Calculated properties

DFT (r2SCAN) gives LuScVFe3 (P63mc) a unit cell volume of 190.4 Å³ and a number of atoms in the cell of 12.